tetragonal MnCsTe2 (I-4m2, tetragonal) by r2SCAN -> unit cell volume (8 atoms) 304.0 Å³
Cr3Ir (Pm-3n) by MS2 -> unit cell volume 96.05 Å³, number of atoms in the cell 8
monoclinic In3Y2LaSe6 (C2/m, monoclinic) by PBEsol -> cell volume 676.3 Å³, number of formula units Z 2
orthorhombic MgCa3O4 (Cmmm, orthorhombic) by r2SCAN0 -> unit-cell volume (16 atoms) 200.8 Å³
tetragonal Zn3PtPd2 (P4/mmm, tetragonal) by r2SCAN -> unit-cell volume 84.00 Å³, number of atoms in the cell 6
monoclinic SFWO (P21/c, monoclinic) by HSE06 -> unit-cell volume (20 atoms) 252.0 Å³
tetragonal La2O2BrI (P4mm, tetragonal) by SevenNet-l3i5+D3(BJ) (machine-learned potential) -> volume of the unit cell 142.1 Å³, number of formula units Z 1, volume per atom 23.69 Å³
cubic InGeO (Fm-3m, cubic) by r2SCAN -> unit cell volume 2364 Å³, number of atoms in the cell 96
orthorhombic Al3Sr2Ge (Pmm2, orthorhombic) by r2SCAN+D3(BJ) -> unit cell volume (6 atoms) 158.8 Å³
monoclinic NbK2Cl4F2 (C2/m, monoclinic) by r2SCAN+rVV10 -> unit cell volume 419.2 Å³, number of atoms in the cell 18
cubic InCuPdHf (F-43m, cubic) by mBEEF -> conventional cell volume (16 atoms) 264.9 Å³
orthorhombic thallium(I) orthovanadate (Imm2, orthorhombic) by PBEsol -> conventional cell volume 304.4 Å³, number of atoms in the cell 16